Computed values

Task: estimate the r²SCAN + spin-orbit coupling result for NaHg2Cl5 [P1].
Answer: Eg (r2SCAN+SOC) 2.60 eV

Task: estimate the GW (G0W0 from HSE06) result for ZnSe2 [No. 113].
Answer: calculated band gap 2.70 eV

Task: estimate the r²SCAN+rVV10 result for BiGeSe3 [R3m].
Answer: formation energy per atom -0.24 eV per atom

Q: What does DFT (PBEsol) give for the (110) surface of Al2PSb [I-42d] (4.1 Å film)?
A: The surface EA is 3.79 eV.

Q: What does r²SCAN+rVV10 give for RbLi2SbI6 [No. 148]?
A: The formation energy relative to the convex hull is 33 meV per atom, the cohesive energy per atom is 2.58 eV per atom, the density ρ is 3.95 g/cm3 and the energy of formation including the spin-orbit interaction is -1.002 eV per atom.

Task: estimate the DFT (PBEsol) result for ZrMo6P4 [P-6m2].
Answer: formation energy per atom -0.66 eV per atom

Task: estimate the DFT (r2SCAN) result for Ta3Pt2N [P4132].
Answer: mean atoms-in-molecules (AIM) basin volume for Ta 12.8 Å3, mean atoms-in-molecules (AIM) basin volume for Pt 18.9 Å3 and mean atoms-in-molecules (AIM) basin volume for N 9.8 Å3

Task: estimate the DFT (r2SCAN) result for Ge on Zr's site next to La on Zr's site in monoclinic ZrO2 [P21/c].
Answer: acceptor ionization energy (0/-) 0.55 eV and transition level (-/3-) above Ev 3.42 eV

Task: estimate the DFT (r2SCAN) result for MgMn2Ni9 [No. 123].
Answer: average QTAIM charge of Mg 1.59 e, average QTAIM charge of Mn 0.68 e and average QTAIM charge of Ni -0.33 e

Task: estimate the DFT (r2SCAN) result for Y3Ir2Ga9 [No. 71].
Answer: reflectance (λ = 450 nm) 54 %, reflectance (λ = 550 nm) 54 %, reflectance (λ = 633 nm) 60 % and reflectance (λ = 650 nm) 59 %

Task: estimate the rVV10 result for a 2D sheet of Bi2Sb4STe8 [No. 8] (2-layer-thick film).
Answer: surface EA 4.76 eV

Task: estimate the r²SCAN+rVV10 result for SmBr3 [No. 63].
Answer: effective mass of electrons 1.10 m_0